First-principles data

[r2SCAN] Ni₄Co₅C (space group Immm): calculated band gap = 0.00 eV
[band alignment (HSE06, as a correction to r²SCAN+rVV10)] Mg3MoO6 (space group R-3), (11-20) surface (remark: from the mean of two faces 0.6 eV apart; about 0.7 eV more on a face of like energy): barrier for electrons from CdTe by HSE06 at the most stable face = 0.46 eV
[r2SCAN] Ba2AuAl7 (space group P-4m2): density = 4.71 g/cm³
[ωB97X] Zn₂HgMgS₄ (space group P3m1): calculated smallest direct gap = 6.611 eV
[r2SCAN] Pb₃Pd₂RhY₂Yb (space group Amm2): electrons per atom (filled shells, Pb 6p) = 2.8, band centre from the Fermi level (filled shells, Pb 6p) = -2.66 eV
[r²SCAN+rVV10] amorphous Si77Ca23 oxynitride with 18% N (remark: a learned potential made the glass): Cahill-Pohl minimum thermal conductivity at 300 K = 1.1 W/(m K), Cahill-Pohl minimum thermal conductivity at high temperature = 1.3 W/(m K), longitudinal speed of sound = 6.34 km/s, transverse speed of sound = 3.63 km/s
[r²SCAN+rVV10 with HSE06 band edges] La₂SiO₅ (100) (X1 oxyorthosilicate structure)/Au (001) interface: electron barrier = 3.66 eV
[r²SCAN+rVV10] AuNi₃ (space group P6₃/mmc): net moment = 0.51 μB per atom [observed: Ni0.75Au0.25 (alloy, Fm-3m): saturation moment per atom 0.32 μB (quenched solid solution, from saturation magnetisation extrapolated to 0 K)]
[r2SCAN] AlInCu₂Pd₂Zr₂ (space group P-4m2): nearest neighbours (Pd–Al) = 2.71 Å, nearest neighbours (Zr–Pd) = 2.71 Å, nearest neighbours (Zr–Cu) = 2.72 Å, nearest neighbours (Cu–In) = 2.83 Å
[r2SCAN] Ga₅Cu₃Ca₂ (space group Ibam): states at the Fermi level = 0.34 per eV per atom
[r²SCAN+rVV10] In₂Se₅ (space group C2/m): field gradient Vzz (In) = -10.9 ×10²¹ V/m², field gradient's asymmetry (In) = 0.42, quadrupole coupling size (In) = 203 MHz, highest NQR line (In) = 33.3 MHz
[r²SCAN+rVV10] NiBSe₃ (space group C2/m), temperature: 600 K: lattice thermal conductivity within one 100 nm grain (a) = 12 W/(m K), lattice thermal conductivity within one 100 nm grain (b) = 11 W/(m K), lattice thermal conductivity within one 100 nm grain (c) = 1.8 W/(m K)
[r2SCAN] Cu₂TiZr₃ (space group P4mm): calculated band gap = 0.00 eV
[r2SCAN] Al₂Zn₂Ce (space group I4/mmm): mean Bader basin volume (Ce) = 22.1 Å³, mean Bader basin volume (Zn) = 22.4 Å³, mean Bader basin volume (Al) = 14.6 Å³
[r2SCAN] half-Heusler NiScSb: mean longitudinal polar phonon = 31 meV
[PBEsol] Zr₂TaSiGe (space group Pmc2₁): calculated band gap = 0.00 eV
[HSE06] alpha-quartz GeO₂, fluorine–yttrium complex (F_O–Y_Ge): metastable transition level above valence band (-1/-2) = 4.53 eV, metastable transition level below conduction band (-1/-2) = 0.94 eV
[r2SCAN] Mg₂PN₃ (space group Cmc2₁), +0.75% axial strain in the [001] direction: median energy of the optical transitions = 9.912 eV, energy relative to the unstrained cell = 0.236 meV/atom, uniaxial stress, positive in tension = 1.137 GPa
[r2SCAN] Ga₄ScY (space group F-43m): reflectance (450 nm) = 61 %, reflectance (550 nm) = 59 %, reflectance (633 nm) = 57 %, reflectance (650 nm) = 58 %
[r²SCAN+rVV10] GaPoCl (space group Pnnm): band centre from the valence band top (filled shells, Cl 3p) = -2.95 eV
[r²SCAN+rVV10] BiSnLa₄O (space group Cmcm): nearest neighbours (La–O) = 2.37 Å, nearest neighbours (La–Sn) = 3.30 Å, nearest neighbours (La–Bi) = 3.40 Å
[r2SCAN] Zn₂Pt₂Sr (space group I4/mmm): unscreened plasma energy of free electrons = 4.98 eV, lowest plasmon = 11.25 eV, sunlight absorbed by an opaque piece = 42 %, daylight through a 10 nm film = 28 %, width of hyperbolic range = 0.00 eV, mean interband ε2 from 800 to 2500 nm = 24
[r2SCAN] Pt₃Ta₅ (space group Cmmm): interband ε2 (3 eV) = 14, interband ε2 (5 eV) = 12
[DD-RSH-CAM] Mo₃Bi₂O₁₂ (space group P2₁/c), hydrogen at an interstitial site: transition level above valence band (+1/0) = 3.22 eV, transition level below conduction band (+1/0) = 1.25 eV
[r2SCAN] Ca2Hf3O8 (space group C2/m), (100) surface, ending in Ca over 4 O: outer atoms move out from slab middle (Ca) = -0.42 Å
[r²SCAN+rVV10] Y2GeSe (space group I41/amd): band centre from the Fermi level (filled shells, Se 4p) = -4.13 eV
[r2SCAN] TaTiK₂S₄ (space group P6₃/mmc): density = 4.45 g/cm³, energy above competing phases = 72 meV/atom, cohesive energy = 4.71 eV/atom, states at Fermi level = 0.16 per eV per atom
[r²SCAN+rVV10] Ca₅Sb₂Te₂ (space group Cmce): vibrational free energy (50 K) = 23 meV/atom, vibrational free energy (100 K) = 17 meV/atom, vibrational free energy (200 K) = -7 meV/atom, vibrational free energy (298 K) = -43 meV/atom, vibrational free energy (600 K) = -197 meV/atom, vibrational free energy (1000 K) = -461 meV/atom
[r2SCAN] MgPtP (space group Pmc21): mean interband ε2 from 800 to 2500 nm = 4.8
[r²SCAN+rVV10] ScOCl (space group Pmmn), temperature: 300 K: frequency below which heat is carried (50%) = 112 cm-1, frequency below which heat is carried (90%) = 387 cm-1
[r2SCAN] Sn₃GaIr₄La₂ (space group P-4m2): reflectance (450 nm) = 48 %, reflectance (550 nm) = 50 %, reflectance (633 nm) = 50 %, reflectance (650 nm) = 50 %
[HSE06] ZnMgS₂ (space group P-4m2), (001)-plane biaxial strain: -0.75%: lowest optical phonon at the zone centre (negative if imaginary) = 102.6 cm⁻¹